Calculated properties

A neutral O-site vacancy (V_O) in Hf2ON2 (I4/mmm, #139) (O-rich growth conditions) was studied in r²SCAN, where its defect formation energy equals 6.7 eV.

Sc2FeRuIn2 (Amm2, #38) (uniaxial strain ∥ [100]: +3.6%, transverse dimensions constant) was studied in HSE06 (remark: doubtful: the k-points may have missed a band edge, or a crossing of bands), where its calculated band gap equals 0.7 eV.

Zr4HfRu (P4/mmm) was studied in PET-MAD-S 1.6 (machine-learned potential), where its frequency of the lowest Γ-point optical mode (negative values denote imaginary frequencies) equals 67.92 cm⁻¹.

Within r2SCAN with spin–orbit coupling, mobile holes (h⁺) in PbS3 (P2_1/m, #11) (remark: The undoped crystal's own electrons and holes change the coefficient by 10 μV/K or more up to 10¹⁸ per cm³ at 600 K and up to 10¹⁹ at 900 K, and the second set's often at heavier doping and lower temperature too. Those values hang on the gap, and on giving electrons and holes the same relaxation time. r2SCAN usually makes a gap too narrow. HSE06 gives these bands a gap of 0.60 eV) is found to have a peak relaxation-time-normalized power factor at 300 K of 3.9 ×10¹⁰ W/(m K² s), a peak relaxation-time-normalized power factor at 600 K of 11 ×10¹⁰ W/(m K² s) and a peak relaxation-time-normalized power factor at 900 K of 22 ×10¹⁰ W/(m K² s).

Pd6B (C2/c, #15) was studied in r²SCAN, where its Pd–B nearest-neighbor distance equals 2.05 Å.

Within r²SCAN, Mg4Zn3Ga4 (P2/m, #10) is found to have a position of the reflectivity dip of 660 nm and a reflectivity at the dip wavelength of 75 %.

Experimentally, Lu2CdS4 (Fd-3m) has a density of 5.91 g/cm³ (spinel, X-ray density). Lu2CdS4 thiospinel was studied in r²SCAN, where its calculated density equals 5.80 g/cm^3, its energy above the convex hull of competing phases equals -23 meV atom⁻¹ and its cohesive energy equals 4.99 eV/atom.

C on N's site next to P on Si's site in beta-Si3N4 (P63/m) was studied in HSE06 (remark: shallow levels aren't counted), where its highest charge state in which the defect is stable equals 2 e.

Sn6SiC (P3m1, #156) (under biaxial strain of -0.75% in the (0001) plane) was studied in PET-OMat-S (machine-learned potential), where its frequency of the lowest Γ-point optical mode (negative values denote imaginary frequencies) equals 21.04 cm⁻¹.

InCuAsO4 (I-4, #82) was studied in r²SCAN, where its E_form equals -1.0 eV/atom.

Sc4ZrRu (P4/mmm, #123) was studied in r²SCAN, where its Ru quadrupolar coupling constant CQ (absolute value) equals 56.5 MHz and its frequency of the uppermost Ru NQR line equals 16.9 MHz.

CaIr5Zn7 (Imm2) was studied in r²SCAN, where its R at λ = 450 nm equals 52 %, its R at λ = 550 nm equals 57 %, its R at λ = 633 nm equals 56 % and its R at λ = 650 nm equals 57 %.

Within r²SCAN, Sc6RhBi2 (P-62m, #189) is found to have a magnetization M of 0.4 μ_B/atom.

VMn3Co4 (I4/mmm) was studied in r²SCAN, where its main component Vzz of the EFG tensor at V equals 0.74 ×10²¹ V/m², its asymmetry parameter of the electric field gradient at V equals 0.00, its V quadrupolar coupling constant CQ (absolute value) equals 0.929 MHz, its frequency of the uppermost V NQR line equals 0.199 MHz, its main component Vzz of the EFG tensor at Co equals 2.16 ×10²¹ V/m² and its asymmetry parameter of the electric field gradient at Co equals 0.59.

SrPdZnGa (R3m, #160) was studied in r²SCAN, where its worst-axis ρ0λ equals 50.6 ×10⁻¹⁶ Ω m².

Within r2SCAN+SOC, Nb2Pt (I4/mcm) (at 9 GPa) is found to have a V/N of 17 Å³/atom.

Within r²SCAN, LaMg2 (P6/mmm, #191) is found to have a Re(ε) at 633 nm of -13 and an imaginary part of the dielectric constant at a wavelength of 633 nm of 19.

CoAsO4 (C2/m, #12) was studied in r2SCAN+U+rVV10, where its C11 equals 63.2 GPa, its C12 equals 38.9 GPa, its C13 equals 93.9 GPa, its C22 equals 443 GPa, its C23 equals 69.8 GPa and its C33 equals 312 GPa.

La4ON3 (Pm-3m, #221) was studied in r²SCAN, where its Re(ε) at 633 nm equals 4.3 and its imaginary part of the dielectric constant at a wavelength of 633 nm equals 2.5.

NiRh3B2 (C2/m) was studied in r²SCAN, where its plasma frequency equals 4.43 eV, its rms Fermi velocity ⟨v_F²⟩^(1/2) equals 3.82 ×10⁵ m/s, its interconnect figure of merit ρλ equals 10.4 ×10⁻¹⁶ Ω m², its minimum plasma energy ħω_p equals 4.00 eV, its largest principal plasma frequency equals 4.90 eV and its ρ0λ along the best axis equals 8.83 ×10⁻¹⁶ Ω m².

V5Ga2C3 (R-3m) was studied in r²SCAN, where its DOS at the Fermi level equals 0.51 per eV per atom.

CrNiIr6 (P4/mmm, #123) was studied in r²SCAN, where its Re(ε) at 633 nm equals -13 and its imaginary part of the dielectric constant at a wavelength of 633 nm equals 39.

Ra4GdIr3O12 (R-3m, #166) was studied in r²SCAN, where its number of 5d electrons per gadolinium atom in filled states equals 1.5, its normalized first moment of the occupied Gd 5d projected density of states about EF equals -4.02 eV, its number of 4f electrons per gadolinium atom in filled states equals 7.1, its normalized first moment of the occupied Gd 4f projected density of states about EF equals -3.32 eV, its number of 5d electrons per iridium atom in filled states equals 6.6 and its normalized first moment of the occupied Ir 5d projected density of states about EF equals -4.17 eV.

Nb5Ni4P4 (I4/m, #87) was studied in r²SCAN, where its electrical resistivity along the a axis at 300 K equals 58 μΩ cm and its resistivity ρc at T = 300 K equals 46 μΩ cm.

Ca3In2Si3O12 (Ia-3d, #230) was studied in r²SCAN, where its E_form equals -2.9 eV/atom.

BaNi5P2 (Immm, #71) was studied in r²SCAN, where its ε2 at 0.5 eV excluding the intraband (Drude) term equals 61, its ε2 at 0.75 eV excluding the intraband (Drude) term equals 32, its ε2 at 1 eV excluding the intraband (Drude) term equals 19, its ε2 at 1.25 eV excluding the intraband (Drude) term equals 17, its ε2 at 1.5 eV excluding the intraband (Drude) term equals 18 and its ε2 at 2 eV excluding the intraband (Drude) term equals 16.

Holes in SrBi2O4 (R-3m) was studied in HSE06 with spin–orbit coupling, where its thermopower S with 1e+18 carriers/cm³ at 900 K equals 740 μV/K, its thermopower S with 1e+19 carriers/cm³ at 900 K equals 542 μV/K, its thermopower S with 1e+20 carriers/cm³ at 900 K equals 344 μV/K and its thermopower S with 1e+21 carriers/cm³ at 900 K equals 157 μV/K.

BaMg2O3 (P-3m1, #164) was studied in SevenNet-l3i5 (machine-learned potential), where its elastic modulus C44 equals 56.63 GPa, its Poisson's ratio (Hill) equals 0.298, its aggregate compressional wave velocity VP equals 5.591 km s⁻¹, its S-wave velocity of the polycrystalline material equals 3.002 km s⁻¹ and its θD^el equals 423.0 K.

Within r2SCAN+U, the (01-12) surface of Ca4NiO6 (R-3c, #167) (terminated by half a layer of Ca over O, from the bulk band edges) is found to have a conduction band minimum below the vacuum level of 1.1 eV.

TlMo2O2Cl7 (Pmmn) was studied in r2SCAN+U+rVV10, where its C44 equals 8.3 GPa, its C55 equals 10.6 GPa and its C66 equals 8.4 GPa.

Experiment gives MgAl2O4 (spinel, Fd-3m) a mean surface energy of 1.8 J/m² (surface enthalpy, derived indirectly, oxide melt solution calorimetry). The (001) surface of calcium ferrite-type MgAl2O4 (Pnma) was studied in r²SCAN, where its E_surf equals 1.2 J/m^2.

Within r²SCAN, AgZn2AlTe4 (I-42m, #121) is found to have a fully quasi-harmonic mean linear thermal expansivity at T = 300 K computed with r2SCAN of 9.1 ppm/K and an absolute ratio of negative- to positive-Grüneisen mode contributions to thermal expansion at 300 K, calculated with r²SCAN of 14 %.